According to r2SCAN meta-GGA, Ti2Rh3Sn (space group P-3m1, no. 164) (remark: elastically unstable) has an elastic constant (C11) of 278 GPa, an elastic constant (C12) of 179 GPa, an elastic constant (C13) of 135 GPa, an elastic constant (C33) of 237 GPa, an elastic constant (C44) of 9.6 GPa and an elastic constant (C14) of 45.1 GPa.

According to r²SCAN+rVV10, Pd(SO4)2(110) surface (space group C2/m, no. 12) (O-terminated, with O and S beneath, from the bulk band edges) has a surface ionization energy of 8.8 eV.

According to r2SCAN meta-GGA, Ti3RuPd4 (space group P4/mmm, no. 123) has a reflectance (450 nm) of 56 %, a reflectance (550 nm) of 52 %, a reflectance (633 nm) of 52 % and a reflectance (650 nm) of 52 %.

According to r²SCAN+DMFT at 600 K with a fixed double counting, paramagnetic, Mn5Co2Al (space group Pmn21, no. 31) (double counting: fixed, kelvin: 600) has a paramagnet's gap by DMFT of 0.0 eV and a largest instantaneous local moment along one axis by DMFT of 3.39 μB.

According to HSE06 hybrid DFT, In2UO6 (space group P321) has a calculated least direct gap of 3.87 eV.

At the r²SCAN+rVV10 level, Fd-3m ZnGa2O4(110) on Imma Zn2SnO4(010) [spinel (110)] shows a work of separation of 1.88 J/m², a shortest distance across of 1.92 Å and an interface dipole of -0.150 eV.

According to HISS, a Va_Hf^0 center in Hf2Cr3Ir (space group P63/mmc, no. 194) (supercell of 36 atoms) has a density of states within about 0.4 eV of the Fermi level of 0.553 states/eV per atom.

According to r2SCAN meta-GGA, Ni4ZnB (space group Immm, no. 71) has an absorption of a small sphere in water (400 to 700 nm) of 23 μm²/μm³ and an absorption of a small sphere in water (700 to 1350 nm) of 4.0 μm²/μm³.

According to r²SCAN+rVV10, BaCuAgSb2 (space group I-4m2, no. 119) has a quadrupole coupling size (Sb) of 396 MHz and a highest NQR line (Sb) of 119 MHz.

At the r²SCAN+D3 level, CdIn2S4 (space group Fd-3m) shows a calculated least direct gap of 1.98 eV. Experiment gives it a smallest direct gap of 2.62 eV (300 K, absorption).

According to HSE06 hybrid DFT, Se on Si's site in amorphous SiO2 (mean over sites) (remark: this method missed its lab check; a learned potential made the glass; HSE06 spreads holes too much in silica) has a vertical level above valence band (charge -1 to 0) of 3.14 eV and a vertical level below conduction band (charge -1 to 0) of 4.35 eV.

At the r²SCAN+rVV10 level, Ac4AuS7 (space group C2/m, no. 12) shows a mean Bader basin volume (Au) of 25.0 Å³, a mean Bader basin volume (Ac) of 24.4 Å³ and a mean Bader basin volume (S) of 28.9 Å³.